DFT results

We ran r²SCAN on hexagonal ScZn₅ (P6/mmm) and found that its unscreened intraband plasma energy is 5.29 eV, its lowest principal unscreened plasma frequency is 5.05 eV, its lowest bulk plasmon energy is 12.89 eV, its opaque-surface solar absorptance α_sol is 43 %, its light transmittance τv of a 10 nm layer is 23 % and its hyperbolic bandwidth is 0.00 eV.
We ran r²SCAN on hexagonal LaScZn₄ (P6/mmm) and found that its unscreened intraband plasma energy is 3.64 eV, its lowest principal unscreened plasma frequency is 3.14 eV, its lowest bulk plasmon energy is 12.95 eV, its LSPR quality factor −ε′/ε″ (λ = 633 nm) is 0.30, its opaque-surface solar absorptance α_sol is 43 % and its light transmittance τv of a 10 nm layer is 31 %.
When In2Sn2Bi (P-3m1) is calculated with r2SCAN+rVV10, the unscreened intraband plasma energy is 8.13 eV, the lowest principal unscreened plasma frequency is 7.28 eV, the lowest bulk plasmon energy is 12.52 eV, the LSPR quality factor −ε′/ε″ (λ = 633 nm) is 1.4, the opaque-surface solar absorptance α_sol is 14 % and the light transmittance τv of a 10 nm layer is 10 %.
We ran r²SCAN on trigonal CoCuSb₂ (P3̄m1) and found that its unscreened intraband plasma energy is 5.39 eV, its lowest principal unscreened plasma frequency is 4.21 eV, its lowest bulk plasmon energy is 16.96 eV, its LSPR quality factor −ε′/ε″ (λ = 633 nm) is 0.24, its opaque-surface solar absorptance α_sol is 40 % and its light transmittance τv of a 10 nm layer is 26 %.
When tetragonal Ba₂Y₂Bi₂S (I4/mmm) is calculated with r2SCAN+rVV10, the unscreened intraband plasma energy is 2.42 eV, the lowest principal unscreened plasma frequency is 1.77 eV, the lowest bulk plasmon energy is 10.54 eV, the opaque-surface solar absorptance α_sol is 63 %, the light transmittance τv of a 10 nm layer is 42 % and the hyperbolic bandwidth is 0.00 eV.
We ran r²SCAN on Sc4PtAgAu2 (R-3m) and found that its unscreened intraband plasma energy is 4.95 eV, its lowest principal unscreened plasma frequency is 4.43 eV, its lowest bulk plasmon energy is 11.80 eV, its LSPR quality factor −ε′/ε″ (λ = 633 nm) is 0.59, its opaque-surface solar absorptance α_sol is 40 % and its light transmittance τv of a 10 nm layer is 54 %.
We ran r²SCAN on Ti2NiB2 (P4/mbm) and found that its unscreened intraband plasma energy is 2.75 eV, its lowest principal unscreened plasma frequency is 2.42 eV, its lowest bulk plasmon energy is 19.85 eV, its opaque-surface solar absorptance α_sol is 46 %, its light transmittance τv of a 10 nm layer is 17 % and its hyperbolic bandwidth is 0.00 eV.
We ran r²SCAN on tetragonal Sr₃YSn₁₂ (P4/mmm) and found that its unscreened intraband plasma energy is 4.98 eV, its lowest principal unscreened plasma frequency is 4.86 eV, its lowest bulk plasmon energy is 13.12 eV, its LSPR quality factor −ε′/ε″ (λ = 633 nm) is 1.4, its opaque-surface solar absorptance α_sol is 20 % and its light transmittance τv of a 10 nm layer is 19 %.
When Ta2Rh9Cu (P4/mmm) is calculated with r²SCAN, the unscreened intraband plasma energy is 4.88 eV, the lowest principal unscreened plasma frequency is 4.08 eV, the lowest bulk plasmon energy is 10.04 eV, the LSPR quality factor −ε′/ε″ (λ = 633 nm) is 0.18, the opaque-surface solar absorptance α_sol is 32 % and the light transmittance τv of a 10 nm layer is 14 %.
When hexagonal NbSeS (P6̄m2) is calculated with r2SCAN+rVV10, the unscreened intraband plasma energy is 1.76 eV, the lowest principal unscreened plasma frequency is 1.41 eV, the lowest bulk plasmon energy is 0.52 eV, the transparency window width above the plasmon energy is 0.36 eV, the opaque-surface solar absorptance α_sol is 67 % and the light transmittance τv of a 10 nm layer is 49 %.
We ran r²SCAN on tetragonal SrTaIr₂Al (I4̄m2) and found that its unscreened intraband plasma energy is 3.32 eV, its lowest principal unscreened plasma frequency is 3.22 eV, its lowest bulk plasmon energy is 15.03 eV, its opaque-surface solar absorptance α_sol is 48 %, its light transmittance τv of a 10 nm layer is 28 % and its hyperbolic bandwidth is 0.00 eV.
We ran r²SCAN on tetragonal ThSiSe (I4/mmm) and found that its unscreened intraband plasma energy is 2.91 eV, its lowest principal unscreened plasma frequency is 0.61 eV, its lowest bulk plasmon energy is 17.06 eV, its opaque-surface solar absorptance α_sol is 55 %, its light transmittance τv of a 10 nm layer is 41 % and its hyperbolic bandwidth is 0.88 eV.